With r2SCAN+rVV10 with HSE06 band edges, we obtain for tetragonal Cu2HgSiTe4 (001) covered by body-centered cubic V (100) (remark: this method failed a lab check: a barrier's change between two metals on one substrate) an electron barrier of 0.59 eV and a hole barrier of 0.10 eV.

Calculations on orthorhombic cesium indium tin bromide (CsIn2Sn2Br7) (Imm2, #44) with r2SCAN+rVV10 shifted to the HSE06 gap yield a refractive index at long wavelengths of 2.38, an electronic permittivity of 5.65, a refractive index at 589 nm of 2.90, a birefringence at long wavelengths of 0.149, a birefringence at 589 nm of 0.191 and an onset of direct absorption at 1 per μm of 1.84 eV.